Ba3(BH4)3(BO3) [Cmc21] | r²SCAN | effective mass of holes in the c direction: 3.6 m0 | hole effective mass along [100]: 3.7 m0 | effective mass of holes in the b direction: 4.2 m0